wurtzite SiC, V$_{\mathrm{Si}}$, growth conditions most conducive to defect formation by r²SCAN with HSE06 band edges → formation energy with Fermi level in mid gap 6.38 eV